compound	symmetry	functional	result
tetragonal CuMn	No. 123	WC	unit cell volume (Z = 1) 23.92 Å³
hexagonal AuLuSn	No. 186	DFT-r2SCAN	unit cell volume (6 atoms) 136.3 Å³